Computed values

Compound	Space group	Case	Theory	Result
Ni2PtGe	I4/mcm, tetragonal	-	r²SCAN	ε2 at 3 eV excluding the intraband (Drude) term 14; ε2 at 5 eV excluding the intraband (Drude) term 8.0
Ti12CoIn3	P4/mmm, tetragonal	-	r²SCAN	average volume per atom 17.9 Å^3/atom
LaZn2GaGe	P4/nmm, tetragonal	-	r²SCAN	plasma energy ħω_p 3.30 eV; r.m.s. Fermi speed 7.19 ×10⁵ m/s; ρ0 × λ 36.3 ×10⁻¹⁶ Ω m²; ħω_p,min 1.90 eV; largest intraband plasma frequency 3.81 eV; ρ0λ along the best axis 29.3 ×10⁻¹⁶ Ω m²
gadolinium disilicate	C2/m, monoclinic	-	LDA+U	largest local spin magnetic moment μ_spin 6.859 μ_B
YSc3Fe	Pm-3m, cubic	-	r²SCAN	mean Bader atomic volume of yttrium 27.2 Å^3; mean Bader atomic volume of scandium 16.4 Å^3; mean Bader atomic volume of iron 44.3 Å^3
Ca3Ni6Pd2Pt	R-3m, rhombohedral	-	r²SCAN	average volume per atom 15.5 Å^3/atom
Ba3TiS5	I4/mcm, tetragonal	-	r²SCAN	density ρ 4.10 g/cc; ΔE vs. competing phases -6 meV/atom; cohesive energy Ec 5.04 eV/atom
CrOsO4	P2/c, monoclinic	-	r²SCAN with spin-orbit coupling in second variation	r2SCAN orbital moment on the atom with the largest magnetic moment -0.026 μ_B
MnScO3	P21/c	-	r²SCAN+U	hole effective mass at 2° from the a axis 2.0 m0; mh* along b 20 m0; hole effective mass at 2° from the normal to the ab plane 43 m0
Y2Ni4ZnGe3	C222	Cu substituting for Ni (site 2 of 3), 1 in 12	r²SCAN	unit-cell edge length a 5.709 Å; cell length b 5.707 Å; unit-cell parameter c 9.684 Å; average distance from the impurity site to the 4 nearest atoms 2.425 Å; volumetric strain based on volume per atom 0.436 %
Ni3CrTe4	P-43m, cubic	-	r²SCAN	formation energy from the elements -0.17 eV/atom
FeAlF6	R-3	-	r²SCAN+U	Pugh's ratio B/G 0.70; P-wave velocity VP 5.40 km s⁻¹; speed of sound (transverse waves) 3.79 km s⁻¹; average sound speed v_avg 4.11 km s⁻¹; ΘD 540 K; minimum lattice thermal conductivity 1.4 W/m·K
CaSeO4·2H2O	C2/c, monoclinic	electrons	HSE06+SOC	thermopower at 900 K for a doping level of 1e+18 cm⁻³ -572 μV/K; thermopower at 900 K for a doping level of 1e+19 cm⁻³ -374 μV/K; thermopower at 900 K for a doping level of 1e+20 cm⁻³ -187 μV/K; thermopower at 900 K for a doping level of 1e+21 cm⁻³ -52 μV/K
MoReIrGe	F-43m, cubic	-	PBEsol+SOC	mean density of states in a window of roughly ±0.2 eV centred on EF 1.086 states/eV per atom
Hg6STe5	C222, orthorhombic	-	LDA	average volume per atom 32.2 Å^3/atom
HgBeF4	I41/a	-	r²SCAN	average volume per atom 11.2 Å^3/atom